DFT results

r2SCAN+rVV10 predicts that Pa2Se4I (Ima2) has a volume per atom of 29.4 A^3/atom.
r2SCAN+rVV10 gives C14H20O2 (P-1) an E_above_hull of 87 meV/atom, a cohesive energy E_c of 4.69 eV/atom and a volumetric mass density of 1.23 g/cc.
r2SCAN gives K3Ge(OH)S3·H2O (P-1) an optical dielectric constant of 3.07, an ionic dielectric constant of 5.32, an optical index n of 1.75, a linear birefringence of 0.115, a normal-incidence reflectance below the band gap of 0.075 and an α_el of 22.6 Å³ per formula unit.
r2SCAN+rVV10 gives Cs3Pb2US6 (C2/m) an electron effective mass m* of 5.10 m_0.
HISS+SOC predicts that a (1 0 0)-oriented surface of K2NaSbO4 (I-4) (d_slab = 12.2 Å) has a surface electron affinity of 2.71 eV.
r2SCAN+U gives neutral Va_Ni in NiV2O6 (P-1) (2i site at (0.01, 0.01, 0.67), Ni-rich conditions) a change in net magnetic moment of -2 Bohr magnetons.
r2SCAN+rVV10 gives a (0001)-oriented surface of SrC18 (P-62m) (6 C termination above Sr) a work function of 3.52 eV.
r2SCAN+rVV10 gives C6H5FN2O4 (Pc) a V_zz at the F nucleus of 29.2 ×10²¹ V/m² and an asymmetry parameter of the electric field gradient at F of 0.12.
r2SCAN+rVV10 gives Pm-3m SmRh(111) on C2/c Ta2O5(100) a minimum interfacial distance of 2.25 Å and a potential step due to the interface dipole of -1.07 eV.
r2SCAN predicts that Y5Mg4In (P4/mmm) has a net magnetic moment μ of 0.01 μB/atom.
HSE06 gives Cu substituting for Ag in trigonal silver fulminate (AgNCO) (R-3) (1 in 6) a ΔE_sub of -0.26 eV.
r2SCAN predicts that Rh8Ir (I4/mmm) has an elastic shear modulus of 173 GPa, a Young's modulus E of 433 GPa, a negative ratio of transverse to axial strain of 0.25, a volumetric mass density of 13.6 g/cc, a bulk modulus of 294 GPa and a universal anisotropy of 0.25.
SevenNet-l3i5+D3(BJ) (machine-learned potential) gives LaSc2AlO6 (R3) a ΔH_f of -3.43 eV/atom.
r2SCAN with HSE06 band edges predicts that an YGa2/InGaP2(110) stack (remark: this method failed its lab check) has an n-type Schottky barrier height of 0.54 eV and a p-type Schottky barrier height of 1.20 eV.
r2SCAN+rVV10 predicts that Y6BTe5 (C2/m) has a reflectivity (450 nm) of 27 %, a reflectivity (550 nm) of 23 %, a reflectivity (633 nm) of 28 % and a reflectivity (650 nm) of 29 %.
PBEsol gives SrIn4As2 (C2/m) a density of states N(E) averaged over approximately E_F ± 0.2 eV of 0.389 states/eV per atom.